Simulation summary

According to MACE-MPA-0 (machine-learned potential), In4AsSb3 in Pmm2, No. 25 has a volume of the unit cell of 275.7 Å³, a number of formula units Z of 1 and a volume per atom of 34.47 Å³.
At the r2SCAN level, Rb2PbZr3O8 in R3m, No. 160 shows a unit-cell volume (hexagonal axes, Z = 3) of 749.7 Å³ and a volume per atom of 17.85 Å³.